DFT results

Crystal, Space group, System, Theory, Result
ZrMoN, No. 129, "(101)-oriented surface, 11.8 Å slab", PBEsol, density of states within about 0.2 eV of the Fermi level 0.582 states/eV per atom
Mg4ZrTa3N8, No. 166, -, r2SCAN, bulk modulus 223 GPa
MnPd2Cu, No. 139, -, r2SCAN, mean interband ε2 from 800 to 2500 nm 21
Zn3TeSe2, No. 9, hole transport, HSE06 + spin-orbit coupling, Seebeck coefficient at 900 K (doping 1e+18 per cm³) 644 μV/K; Seebeck coefficient at 900 K (doping 1e+19 per cm³) 447 μV/K; Seebeck coefficient at 900 K (doping 1e+20 per cm³) 258 μV/K; Seebeck coefficient at 900 K (doping 1e+21 per cm³) 104 μV/K
SrZnFe(PO4)2, No. 2, -, r²SCAN+U, net moment 0.00 μB/atom
Pd2SeS3, P21, "(100) surface, 5.8 Å film", r2SCAN, surface energy 0.36 J/m2
ZrFe2Zn20, No. 227, "(100)-oriented surface, terminated by 2 Zn over ZrZn4", r2SCAN, work function 4.01 eV
Na2TeCl4I2, No. 87, -, PBEsol, volume 32.5 Å³/atom
CO2-III, Cmce, at 2 GPa, DD-r²SCANH, calculated band gap 11.73 eV
La2Pt3ZnSb4, P-4m2, -, HSE06, calculated band gap 0.00 eV
Rb2AgVBr6, No. 12, -, r²SCAN+U+rVV10, field gradient Vzz (Rb) 1.47 ×10²¹ V/m²; field gradient's asymmetry (Rb) 0.09; quadrupole coupling size (Rb) 4.74 MHz; highest NQR line (Rb) 2.37 MHz; field gradient Vzz (Ag) -3.11 ×10²¹ V/m²; field gradient's asymmetry (Ag) 0.20
ZnV3O8, No. 45, -, r²SCAN+U and HSE06, elastic constant (C44) 45.5 GPa; elastic constant (C55) 49.7 GPa; elastic constant (C66) 40.7 GPa